Simulation summary

1. Nb2CSn MAX phase [P63/mmc]: PBE DOS within ~0.2 eV of E_F 0.440 states/eV per atom
2. LuY2ScCl6 [Cm, monoclinic]: r2SCAN+rVV10 average volume per atom 24 Å³ per atom
3. Si with 3.5×10¹⁴ cm⁻³ P: VASP (PBEsol) impurity ionization energy 36.6 meV, √⟨r²⟩ 3.11 nm, temperature of free-carrier freeze-out 53.2 K
4. PdPtBe2 [I4/mmm, tetragonal]: r2SCAN average volume per atom 11 Å³ per atom
5. Eu3SnTeI6 [R3m, rhombohedral]: r2SCAN+rVV10 mass density 5.54 g/cm^3, signed distance to the hull of all other phases (positive above) 108 meV per atom, E_coh 3.45 eV per atom
6. CdZnS2 [P-4m2]: GLLB-SC electron effective mass 0.19 mₑ
7. K13Fe4O17 [P-1, triclinic]: r2SCAN+U mass density 2.79 g/cm^3, signed distance to the hull of all other phases (positive above) 30 meV per atom
8. Tl2HgBr4 [P4/mmm, tetragonal]: r2SCAN ΔE_f -0.8 eV per atom